When Ni2GeB2O6 (space group R-3) is calculated with r2SCAN+U+rVV10 shifted to the HSE06 gap, the refractive index extrapolated to infinite wavelength is 2.02, the high-frequency relative permittivity is 4.09, the index of refraction n for 589 nm light is 2.08, the long-wavelength birefringence is 0.015, the optical birefringence at 589 nm is 0.021 and the constringence is 25. We ran DFT (r2SCAN) on Hf4N3 (space group R-3m) and found that its a is 3.203 Å, its cell parameter along the c axis is 31.01 Å, its crystallographic density Dx is 13.66 g/cc, its average nearest-neighbor distance is 2.245 Å, its minimum distance from N to its nearest neighbors is 2.221 Å and its distance from N to its farthest first-shell neighbor is 2.284 Å. In the lab, it shows a = 3.214, c = 31.16 Å (rhombohedral). We ran r2SCAN+U+rVV10 on NaVBr4 (space group P-1) and found that its saturation magnetic polarisation Js is 0.14 T. We ran DFT (r2SCAN) on Y8Se3S4 (space group C2/m) and found that its elastic constant C44 is 26.9 GPa, its elastic constant C55 is 25.7 GPa, its elastic constant C66 is 26.1 GPa, its elastic constant C15 is 1.8 GPa, its elastic constant C25 is 0.4 GPa and its elastic constant C35 is 1.9 GPa. We ran SOGGA on InHgAsS (space group R3m) and found that its K0 is 58 GPa. We ran SevenNet-l3i5 (machine-learned potential) on Zn3Pb3S2Se4 (space group P-3m1) and found that its mean atomic volume is 23.5 Å^3/atom. When C16H14Cl2Cu2N2O2 (space group P2_1/c) is calculated with r2SCAN+rVV10, the occupation n_2p per N atom is 3.6, the normalized first moment of the occupied N 2p projected density of states about the VBM is -5.30 eV, the occupation n_1s per H atom is 0.7, the normalized first moment of the occupied H 1s projected density of states about the VBM is -6.32 eV, the occupation n_3d per Cu atom is 9.5 and the normalized first moment of the occupied Cu 3d projected density of states about the VBM is -1.39 eV. We ran r2SCAN + SOC on p-type carriers in marcasite-type ruthenium diarsenide (remark: The undoped crystal's own electrons and holes change the coefficient by 10 μV/K or more up to 10¹⁸ per cm³ at 600 K and up to 10²⁰ at 900 K, and the second set's often at heavier doping and lower temperature too. Those values hang on the gap, and on giving electrons and holes the same relaxation time. r2SCAN usually makes a gap too narrow. HSE06 gives these bands a gap of 0.97 eV) and found that its (PF/τ)_max (300 K) is 37 ×10¹⁰ W/(m K² s), its (PF/τ)_max (600 K) is 94 ×10¹⁰ W/(m K² s) and its (PF/τ)_max (900 K) is 130 ×10¹⁰ W/(m K² s).